{"compound": "CdInGaSe2Te2", "space_group": "#5", "method": "r2SCAN", "unit cell volume [Å³]": 440.6, "number of formula units Z": 2}
{"compound": "CaRhBi", "space_group": "Pnma", "method": "PBEsol", "volume of the conventional unit cell [Å³]": 270.1, "number of atoms in the cell": 12}
{"compound": "hexagonal barium iodide", "method": "PET-OMAD-S (machine-learned potential)", "volume of the unit cell [Å³]": 361.5, "number of atoms in the cell": 9}
{"compound": "Ti2Pd3", "space_group": "#63", "method": "MEAM (force field)", "remark": "doubtful", "volume of the unit cell [Å³]": 306.0, "number of formula units Z": 4, "volume per atom [Å³]": 15.30}
{"compound": "Cd6PAs3", "space_group": "#166", "method": "PBEsol", "volume of the conventional unit cell (hexagonal axes, 30 atoms) [Å³]": 746.7, "volume per atom [Å³]": 24.89}
{"compound": "Ge5Te6", "space_group": "#5", "method": "r2SCAN", "unit cell volume [Å³]": 688.8, "number of atoms in the cell": 22, "volume per atom [Å³]": 31.31}
{"compound": "C4HClN2S2", "space_group": "P21/c", "method": "PET-OMat-S+D3(BJ) (machine-learned potential)", "unit cell volume [Å³]": 657.6, "number of formula units Z": 4}
{"compound": "Zr2TiNiSi4", "space_group": "Pm", "method": "PBE", "cell volume V (Z = 1) [Å³]": 125.1}